DFT results

crystal, symmetry, functional, volume [Å³/atom]
tetragonal MgBeGe2As4, No. 121, PET-OMAD-S (machine-learned potential), 22.0
SrZn3In9, C2/m, r²SCAN, 24.5